First-principles data

compound & space group & theory & remark & result \\
\hline
CrCmS3 & Pnma & r2SCAN & - & nearest-neighbour Cr–S distance 2.37 angstrom; nearest-neighbour distance d(Cm–S) 2.90 angstrom \\
rhombohedral Ca4RuO6 & R-3c & HSE06 & - & calculated smallest direct band-gap energy E_g,dir 1.94 eV \\
monoclinic CdGa2O2 & C2/m & r2SCAN & - & formation energy per atom -1.33 eV per atom \\
E-phase TiNiSi & - & r2SCAN with spin–orbit coupling & The undoped crystal's own electrons and holes change the coefficient by 10 μV/K or more up to 10²¹ per cm³ at 300 K, up to 10²¹ at 600 K and up to 10²¹ at 900 K, and the second set's often at heavier doping and lower temperature too. Those values, of which some even have their sign reversed, hang on the overlap, and on giving electrons and holes the same relaxation time. HSE06 gives these bands no gap & undoped thermopower at 300 K with ∇T along a 18 uV/K; undoped thermopower at 600 K with ∇T along a 3 uV/K; undoped thermopower at 900 K with ∇T along a -23 uV/K; undoped b-axis Seebeck coefficient at 300 K -30 uV/K; undoped b-axis Seebeck coefficient at 600 K -27 uV/K; undoped b-axis Seebeck coefficient at 900 K -13 uV/K \\
tetragonal Ca2Y2O5 & I4/mmm & r2SCAN & - & formation energy per atom -3.27 eV per atom \\
orthorhombic Sc4Ni3Si & Pmm2 & r2SCAN & - & second-order elastic constant C44 46.6 GPa; second-order elastic constant C55 23.8 GPa; second-order elastic constant C66 54.0 GPa \\
monoclinic ZrCu3Zn9 & C2/m & r2SCAN & - & volume 13.9 A^3/atom \\
monoclinic K2SnP2O7 & P2_1/c & r2SCAN & - & energy separation between the two highest valence bands 0.00 eV \\